Calculated properties

| crystal | symmetry | theory | result |
|---|---|---|---|
| Sr3SiO5(110) deposited on WS2(0001) | - | r2SCAN+rVV10 | separation work 0.36 J m⁻²; shortest film–substrate distance 2.87 Å; interface dipole -0.64 eV |
| CdMgO4Zn2 | P3m1, trigonal | DFT (PBEsol) | elastic Debye temperature θD 347.4 K |